DFT results

LaAg4Al intermetallic [#65] was studied in DFT (r2SCAN), where its E_form equals -0.27 eV per atom.
Within r2SCAN+rVV10, Ba3AsAt2 [#12] is found to have an E_form of -1.57 eV per atom.
Within DFT (r2SCAN), scandium oxide (Sc6O) [#162] (-2.4% biaxial strain in the (0001) plane) is found to have a density of electronic states g(E) within roughly 0.2 eV on either side of the Fermi level of 1.436 states/eV per atom, a strain energy E_s of 13.13 meV per atom and a mean in-plane stress (negative in compression) of -4.224 GPa.
Within DFT (r2SCAN), the (0 1 0) surface plane of bismuth copper sulfide (BiCuS) [#1] is found to have a specific surface energy of 0.27 J/m^2.